DFT results

We ran DFT (r2SCAN) on Ti5Co4Au [#123] and found that its magnitude of the Ti spin magnetic moment with spin-orbit coupling is 0.26 μB, its magnitude of the Co spin magnetic moment with spin-orbit coupling is 1.39 μB and its total spin magnetization with SOC is 4.46 μB per formula unit.

When CoTe [#194] is calculated with DFT (r2SCAN), the magnitude of the Co spin magnetic moment with spin-orbit coupling is 1.53 μB.

When NiMnNp2S5 [Cmc21] is calculated with DFT (r2SCAN), the magnitude of the Ni spin magnetic moment with spin-orbit coupling is 0.92 μB, the magnitude of the Mn spin magnetic moment with spin-orbit coupling is 4.23 μB, the magnitude of the Np spin magnetic moment with spin-orbit coupling is 3.39 μB and the total spin magnetization with SOC is 10.74 μB per formula unit.

We ran DFT (r2SCAN) on Pu2ClF4 [#166] and found that its magnitude of the Pu spin magnetic moment with spin-orbit coupling is 4.67 μB and its total spin magnetization with SOC is 10.71 μB per formula unit.

We ran r2SCAN+U on Rb2NiSnF6 [Fm-3m] and found that its magnitude of the Ni spin magnetic moment with spin-orbit coupling is 1.73 μB.

When RhPt6Sb [P4/mmm] is calculated with DFT (r2SCAN), the magnitude of the Rh spin magnetic moment with spin-orbit coupling is 0.92 μB.

We ran DFT (r2SCAN) on MnRhPtIn [#119] and found that its magnitude of the Mn spin magnetic moment with spin-orbit coupling is 4.08 μB.

We ran DFT (r2SCAN) on Eu2Te4O11 [C2/c] and found that its magnitude of the Eu spin magnetic moment with spin-orbit coupling is 5.93 μB and its total spin magnetization with SOC is 11.95 μB per formula unit.

When Ce3Au3Sb4 [#220] is calculated with r2SCAN+rVV10, the magnitude of the Ce spin magnetic moment with spin-orbit coupling is 0.99 μB and the total spin magnetization with SOC is 0.99 μB per formula unit.

We ran r2SCAN+rVV10 on K3Ba2NpSe6 [C2/m] and found that its magnitude of the Np spin magnetic moment with spin-orbit coupling is 2.42 μB.

When Rb2Cr2US6 [#12] is calculated with r2SCAN+rVV10, the magnitude of the Cr spin magnetic moment with spin-orbit coupling is 2.83 μB, the magnitude of the U spin magnetic moment with spin-orbit coupling is 1.74 μB and the total spin magnetization with SOC is 7.88 μB per formula unit.

We ran DFT (r2SCAN) on UPb3 [#221] and found that its magnitude of the U spin magnetic moment with spin-orbit coupling is 2.58 μB.

We ran r2SCAN+rVV10 on CuTa2S6 [C2/m] and found that its magnitude of the Cu spin magnetic moment with spin-orbit coupling is 0.17 μB.

When CrRh12Pt3 [#123] is calculated with DFT (r2SCAN), the magnitude of the Cr spin magnetic moment with spin-orbit coupling is 2.57 μB and the total spin magnetization with SOC is 0.47 μB per formula unit.

We ran r2SCAN+rVV10 on CsHgAl2Cl8 [#148] and found that its magnitude of the Hg spin magnetic moment with spin-orbit coupling is 0.42 μB and its total spin magnetization with SOC is 1.00 μB per formula unit.

When Cs2AuBr4 [#123] is calculated with r2SCAN+rVV10, the magnitude of the Au spin magnetic moment with spin-orbit coupling is 0.35 μB.

We ran DFT (r2SCAN) on Sr2NiPd4Sn3 [#115] and found that its magnitude of the Ni spin magnetic moment with spin-orbit coupling is 0.70 μB.

When URu4B4 [#142] is calculated with DFT (r2SCAN), the magnitude of the U spin magnetic moment with spin-orbit coupling is 1.54 μB.

When CmH2I [R-3m] is calculated with r2SCAN+rVV10, the magnitude of the Cm spin magnetic moment with spin-orbit coupling is 6.13 μB.

When FeRhAu [#63] is calculated with DFT (r2SCAN), the magnitude of the Fe spin magnetic moment with spin-orbit coupling is 3.31 μB, the magnitude of the Rh spin magnetic moment with spin-orbit coupling is 0.83 μB and the total spin magnetization with SOC is 4.11 μB per formula unit.

We ran r2SCAN+rVV10 on K3Pu2Cl8 [Cmmm] and found that its magnitude of the Pu spin magnetic moment with spin-orbit coupling is 5.03 μB and its total spin magnetization with SOC is 10.73 μB per formula unit.

When Na2CrTi2Te6 [#2] is calculated with r2SCAN+rVV10, the magnitude of the Cr spin magnetic moment with spin-orbit coupling is 3.14 μB, the magnitude of the Ti spin magnetic moment with spin-orbit coupling is 0.58 μB and the total spin magnetization with SOC is 4.10 μB per formula unit.

We ran r2SCAN+rVV10 on Rb2TaNiSe4 [#70] and found that its magnitude of the Ni spin magnetic moment with spin-orbit coupling is 0.78 μB.

We ran r2SCAN+U on TaVO4 [#65] and found that its magnitude of the V spin magnetic moment with spin-orbit coupling is 1.54 μB.

When URuSb2 [#129] is calculated with DFT (r2SCAN), the magnitude of the U spin magnetic moment with spin-orbit coupling is 2.11 μB.

We ran r2SCAN+rVV10 on Rb2CdPuS4 [#10] and found that its magnitude of the Pu spin magnetic moment with spin-orbit coupling is 3.81 μB and its total spin magnetization with SOC is 3.85 μB per formula unit.

We ran r2SCAN+rVV10 on TiMoBi [Cmcm] and found that its magnitude of the Ti spin magnetic moment with spin-orbit coupling is 0.18 μB and its total spin magnetization with SOC is 0.23 μB per formula unit.

We ran r2SCAN+U+rVV10 on Fr2NaVCl6 [#225] and found that its magnitude of the V spin magnetic moment with spin-orbit coupling is 1.76 μB and its total spin magnetization with SOC is 2.00 μB per formula unit.

When Yb4Mn2Sn5 [#12] is calculated with DFT (r2SCAN), the magnitude of the Mn spin magnetic moment with spin-orbit coupling is 4.03 μB.

When YPt2O6 [#162] is calculated with DFT (r2SCAN), the magnitude of the Pt spin magnetic moment with spin-orbit coupling is 0.09 μB and the total spin magnetization with SOC is 0.54 μB per formula unit.

We ran DFT (r2SCAN) on HfTa2Ru3 [#65] and found that its magnitude of the Ru spin magnetic moment with spin-orbit coupling is 0.31 μB and its total spin magnetization with SOC is 0.85 μB per formula unit.

When NiPt6Cu5 [#10] is calculated with DFT (r2SCAN), the magnitude of the Ni spin magnetic moment with spin-orbit coupling is 1.09 μB, the magnitude of the Pt spin magnetic moment with spin-orbit coupling is 0.13 μB and the total spin magnetization with SOC is 1.92 μB per formula unit.